Computed values

| compound | space group | functional | real part of the dielectric function at 633 nm | imaginary relative permittivity (2nk) at 633 nm |
|---|---|---|---|---|
| orthorhombic HfRu4Zr3 | Pmmm | DFT-r2SCAN | 5.3 | 24 |